Computed values

r2SCAN+rVV10 run on amorphous Ta64Zr20Ti16 oxide (remark: a learned potential made the glass; this method failed its lab check; its conductivities tend to be low) finished: Allen-Feldman thermal conductivity (100 K) = 0.377 W/(m K), Allen-Feldman thermal conductivity (150 K) = 0.522 W/(m K), Allen-Feldman thermal conductivity (200 K) = 0.630 W/(m K), Allen-Feldman thermal conductivity (250 K) = 0.709 W/(m K), Allen-Feldman thermal conductivity (400 K) = 0.844 W/(m K), Allen-Feldman thermal conductivity (500 K) = 0.888 W/(m K)
LDA (VWN) run on NiHg3 [Pm-3m] finished: density of states within about 0.2 eV of the Fermi level = 0.509 states/eV per atom, mean Fermi velocity = 6.889 10⁵ m/s
r2SCAN run on Zr4Ru3Cu [Pmmm] finished: resistivity times mean free path along worst axis = 21.1 ×10⁻¹⁶ Ω m²
r2SCAN run on FeTi/a-ZrO2 interface (remark: a learned potential made the glass; this method failed a lab check: effective work function on HfO₂) finished: effective work function = 3.77 eV
PET-OMAD-S (machine-learned potential) run on Ag13In2 [P-1] finished: lowest optical phonon at the zone centre (negative if imaginary) = 58.82 cm⁻¹
HSE06 + spin-orbit coupling run on SrZnSbF [P4/nmm, #129], conduction-band electrons finished: Seebeck coefficient at 300 K (doping 1e+18 per cm³) = -374 μV/K, Seebeck coefficient at 300 K (doping 1e+19 per cm³) = -188 μV/K, Seebeck coefficient at 300 K (doping 1e+20 per cm³) = -41 μV/K
r2SCAN with HSE06 band edges run on Ba2MgMoO6 [Fm-3m, #225], Dy-on-Ba substitution (Dy_Ba) (remark: further charges may be stable) finished: emission width at 300 K (hole capture at charge 0) = 0.62 eV
HSE06 run on CsAcNb2O7 [P4/mmm, #123] finished: energy of formation = -2.95 eV per atom
r2SCAN+rVV10 run on C4H8ClN5 [P-1, #2] finished: energy above hull = 69 meV/atom, cohesive energy = 4.45 eV/atom, density = 1.59 g/cm³
r2SCAN run on Ba2Nb2O7 [C2/m, #12] finished: electron density of states mass = 0.80 m_e, effective density of conduction states at 300 K = 1.8e+19 per cm³, distance to the next conduction band = 0.14 eV, hole mass = 3.7 m_e, hole density of states mass = 5.3 m_e, effective density of valence states at 300 K = 3.1e+20 per cm³
r2SCAN+U run on MgCr4O8 [R-3m] (remark: has imaginary modes; may be too low, without LO-TO splitting) finished: highest phonon frequency = 691 cm-1
r2SCAN run on SrY8 [Fmmm, #69] finished: field gradient Vzz (Sr) = 1.64 ×10²¹ V/m², field gradient's asymmetry (Sr) = 0.26, quadrupole coupling size (Sr) = 12.1 MHz, highest NQR line (Sr) = 2.00 MHz
r2SCAN shifted to the HSE06 gap run on Hf2N2Se [P63/mmc, #194] finished: refractive index at 589 nm (across c) = 2.94, refractive index at 589 nm (along c) = 3.06
r2SCAN run on CaInGa [P63mc, #186] finished: interband ε2 (0.5 eV) = 6.0, interband ε2 (0.75 eV) = 5.5, interband ε2 (1 eV) = 5.8, interband ε2 (1.25 eV) = 19, interband ε2 (1.5 eV) = 25, interband ε2 (2 eV) = 63
r2SCAN run on ScZr2In [I4/mmm, #139] finished: colour CIELAB (L*) = 80, colour CIELAB (a*) = 4, colour CIELAB (b*) = 1, colour CIELAB (C*) = 4
r2SCAN+rVV10 shifted to the HSE06 gap run on C5H6N6 [P2/c, #13] finished: refractive index at 589 nm (along b) = 1.62, refractive index at 589 nm (nearly perpendicular to the bc plane) = 1.76, refractive index at 589 nm (at 9° from c) = 1.77
r2SCAN run on Ti2Ni9Zn [P4/mmm, #123] finished: interband ε2 (0.5 eV) = 38, interband ε2 (0.75 eV) = 30, interband ε2 (1 eV) = 36, interband ε2 (1.25 eV) = 57, interband ε2 (1.5 eV) = 60, interband ε2 (2 eV) = 40
r2SCAN run on HfNbAl6 [P4/mmm, #123] finished: field gradient Vzz (Hf) = -10.0 ×10²¹ V/m², field gradient's asymmetry (Hf) = 0.00, quadrupole coupling size (Hf) = 818 MHz, highest NQR line (Hf) = 175 MHz, field gradient Vzz (Nb) = -8.89 ×10²¹ V/m², field gradient's asymmetry (Nb) = 0.00
MVS run on Hf6PtAl2 [P-62m] finished: density of states within about 0.2 eV of the Fermi level = 0.602 states/eV per atom
PBEsol run on SrAl4S7 [C2/c, #15], ε_[010] = +1%, uniaxial (remark: without LO-TO splitting) finished: top optical phonon = 517 cm⁻¹
PBEsol run on Al4RhNi [I4/mmm, #139], at the lattice parameters of Mg4RhNi finished: density of states within about 0.2 eV of the Fermi level = 0.455 states/eV per atom, Drude plasma energy (mean over directions) = 5.549 eV, Drude plasma energy (in the basal plane) = 6.180 eV, Drude plasma energy (along c) = 3.997 eV, resistivity times mean free path, ρλ (mean over directions) = 11.97 10⁻¹⁶ Ω m², resistivity times mean free path, ρλ (in the basal plane) = 9.446 10⁻¹⁶ Ω m²
PET-MAD-S 1.6 (machine-learned potential) run on CuPt4 [I4/m, #87], under biaxial strain of -1.6% in the (001) plane finished: lowest optical phonon at the zone centre (negative if imaginary) = 102.4 cm⁻¹
r2SCAN with HSE06 band edges run on Cd3ZnS4 [P-43m], interstitial S, in the growth that favours it most finished: formation energy with Fermi level at valence band top (charge +4) = 1.88 eV, formation energy with Fermi level at valence band top (charge +3) = 1.23 eV, formation energy with Fermi level at valence band top (charge +2) = 0.92 eV, formation energy with Fermi level at valence band top (charge +1) = 0.96 eV, formation energy with Fermi level at valence band top (charge 0) = 1.57 eV, formation energy with Fermi level at valence band top (charge -1) = 4.36 eV
r2SCAN run on TaNi2B2 [I4/mmm, #139] finished: field gradient Vzz (Ta) = -6.14 ×10²¹ V/m², field gradient's asymmetry (Ta) = 0.01, quadrupole coupling size (Ta) = 470 MHz, highest NQR line (Ta) = 101 MHz, field gradient Vzz (Ni) = 1.57 ×10²¹ V/m², field gradient's asymmetry (Ni) = 0.28
r2SCAN+rVV10 run on Sr3Ag4Sb4 [Immm] finished: shear modulus = 31.5 GPa, Young's modulus = 79.9 GPa, Poisson ratio = 0.27, density = 6.88 g/cm³, hydrostatic bulk modulus = 57.1 GPa, universal anisotropy index = 0.25
optPBE-vdW run on HfTiPt9In [I4/mmm, #139] finished: density of states within about 0.4 eV of the Fermi level = 0.447 states/eV per atom
r2SCAN+rVV10 run on YbBr3 [C2/m, #12] finished: electron mass within layers = 18 m_e, electron density of states mass = 8.5 m_e, effective density of conduction states at 300 K = 6.2e+20 per cm³, distance to the next conduction band of its spin = 4.27 eV, hole mass = 2.1 m_e, hole mass within layers = 1.7 m_e
HSE06 + spin-orbit coupling run on Tl2O [R-3m] finished: undoped Seebeck coefficient with scattering by density of states (600 K) = -629 μV/K, undoped Seebeck coefficient with scattering by density of states (900 K) = -440 μV/K
r2SCAN+rVV10 run on P-6m2 LiPd (10-11)/P-3m1 magnesium iodide (0001) (remark: this method failed a lab check: work of separation) finished: work of separation = 0.30 J/m²
LDA run on Au4B [R-3m, #166], under biaxial strain of -2.4% in the (0001) plane finished: calculated band gap = 0.00 eV
r2SCAN run on Am2AuP2O [C2/m, #12] finished: magnetisation = 1.20 T, spin polarisation at Fermi level = 83 %
DD-RSH-CAM run on Hf3ZrO8 [I-42m, #121], vacant O site (Va_O), Wyckoff 8i, at 0.25 0.25 0.35 in direct coordinates (remark: further charges may be stable) finished: transition level above valence band (+2/0) = 5.25 eV, transition level below conduction band (+2/0) = 1.97 eV